Calculated properties

Pd3Rb2S6Ta (No. 69) | r2SCAN | volume per atom 24.2 A^3/atom
BaIr2Zn (No. 160) | r2SCAN | imaginary dielectric function ε2 (interband only) at 0.5 eV 28 | imaginary dielectric function ε2 (interband only) at 0.75 eV 17 | imaginary dielectric function ε2 (interband only) at 1 eV 14 | imaginary dielectric function ε2 (interband only) at 1.25 eV 12 | imaginary dielectric function ε2 (interband only) at 1.5 eV 12 | imaginary dielectric function ε2 (interband only) at 2 eV 11
Se4TaTl3 (No. 217) | r²SCAN+rVV10 | CBM effective mass 0.79 mₑ
CrO6TbTe (No. 163) | r²SCAN+U | root-mean-square displacement of Tb along one axis at 298 K 0.067 Å | root-mean-square displacement of Cr along one axis at 298 K 0.059 Å | root-mean-square displacement of Te along one axis at 298 K 0.054 Å | root-mean-square displacement of O along one axis at 298 K 0.076 Å
Cu2HgPbSe2Te2 (No. 5), under uniaxial strain of -2% in the [001] direction | r2SCAN | distance from tellurium to the furthest atom in its first coordination sphere 2.916 Å | ⟨ε⊥⟩ 0.816 %
K3LaS6U2 (No. 12) | r²SCAN+rVV10 | net magnetization 0.50 Bohr magnetons per atom
CaMoO6Sr2 (No. 225), free holes | HSE06 + spin-orbit coupling | Seebeck coefficient at 600 K and a carrier concentration of 1e+18 cm⁻³ 816 uV/K | Seebeck coefficient at 600 K and a carrier concentration of 1e+19 cm⁻³ 617 uV/K | Seebeck coefficient at 600 K and a carrier concentration of 1e+20 cm⁻³ 419 uV/K | Seebeck coefficient at 600 K and a carrier concentration of 1e+21 cm⁻³ 224 uV/K
C2Sc3 (No. 167) | r2SCAN | bulk modulus B0 131 GPa
AsInSe (No. 62) | r²SCAN+rVV10 | exfoliation energy 21.8 meV Å⁻² | monolayer ionization potential 5.563 eV | isolated-layer net areal moment density m/A 0 μB per nm² | calculated difference between the minimum direct gap and the fundamental band gap of the freestanding monolayer 0.00 eV | calculated band gap increase from bulk to freestanding monolayer 0.50 eV
Cr2H3Li4O16P4 (No. 1) | r²SCAN+U | ⟨q_Bader⟩(Li) 0.91 e | ⟨q_Bader⟩(Cr) 1.80 e | ⟨q_Bader⟩(H) 0.66 e | ⟨q_Bader⟩(P) 3.88 e | ⟨q_Bader⟩(O) -1.55 e
Hf3Fe/ZrO2 gate stack | r2SCAN (remark: a learned potential made the glass; this method failed a lab check: effective work function on HfO₂) | EWF 3.673 eV
PmPrS4Tl2 (No. 10) | r²SCAN+rVV10 (remark: 4f levels left out) | calculated minimum direct band gap 1.81 eV | calculated band gap including spin-orbit coupling 1.69 eV | calculated direct band gap with SOC 1.79 eV